{"compound": "Ca2GaZn", "space_group": "Fm-3m, no. 225", "method": "r2SCAN", "wavelength (dip in reflectance) [nm]": 530, "reflectance (dip in reflectance) [%]": 50}
{"compound": "SrCuAgGe2", "space_group": "I-4m2", "method": "r2SCAN", "wavelength (dip in reflectance) [nm]": 640, "reflectance (dip in reflectance) [%]": 33}
{"compound": "PrPdSb2", "space_group": "P4/nmm", "method": "r2SCAN+rVV10", "wavelength (dip in reflectance) [nm]": 530, "reflectance (dip in reflectance) [%]": 41}
{"compound": "Al4Au3InLa2", "space_group": "P-4m2, no. 115", "method": "r2SCAN", "wavelength (dip in reflectance) [nm]": 600, "reflectance (dip in reflectance) [%]": 49}
{"compound": "Mg5Rh2Zn5", "space_group": "C2/m, no. 12", "method": "r2SCAN", "wavelength (dip in reflectance) [nm]": 700, "reflectance (dip in reflectance) [%]": 56}
{"compound": "AsCTiV", "space_group": "P-6m2, no. 187", "method": "r2SCAN", "wavelength (dip in reflectance) [nm]": 420, "reflectance (dip in reflectance) [%]": 41}
{"compound": "CScSeY", "space_group": "P-6m2, no. 187", "method": "r2SCAN", "wavelength (dip in reflectance) [nm]": 410, "reflectance (dip in reflectance) [%]": 26}
{"compound": "Ge3RhY3", "space_group": "C2/m, no. 12", "method": "r2SCAN", "wavelength (dip in reflectance) [nm]": 630, "reflectance (dip in reflectance) [%]": 41}
{"compound": "BaIr2Mg2", "space_group": "I4/mmm, no. 139", "method": "r2SCAN", "wavelength (dip in reflectance) [nm]": 460, "reflectance (dip in reflectance) [%]": 53}
{"compound": "In2Pd3Zr", "space_group": "P-3m1, no. 164", "method": "r2SCAN", "wavelength (dip in reflectance) [nm]": 520, "reflectance (dip in reflectance) [%]": 42}
{"compound": "CoGaHfPd", "space_group": "F-43m, no. 216", "method": "r2SCAN", "wavelength (dip in reflectance) [nm]": 610, "reflectance (dip in reflectance) [%]": 43}
{"compound": "HfTa2AlC2", "space_group": "P63/mmc", "method": "r2SCAN", "wavelength (dip in reflectance) [nm]": 450, "reflectance (dip in reflectance) [%]": 44}
{"compound": "Co3Fe4", "space_group": "R3m, no. 160", "method": "r2SCAN", "wavelength (dip in reflectance) [nm]": 420, "reflectance (dip in reflectance) [%]": 50}
{"compound": "InMg4Sr5", "space_group": "P4/mmm, no. 123", "method": "r2SCAN", "wavelength (dip in reflectance) [nm]": 660, "reflectance (dip in reflectance) [%]": 53}
{"compound": "CaB12", "space_group": "Fm-3m", "method": "r2SCAN", "wavelength (dip in reflectance) [nm]": 470, "reflectance (dip in reflectance) [%]": 34}
{"compound": "InPt4Sb3Sr2", "space_group": "P-4m2, no. 115", "method": "r2SCAN", "wavelength (dip in reflectance) [nm]": 410, "reflectance (dip in reflectance) [%]": 33}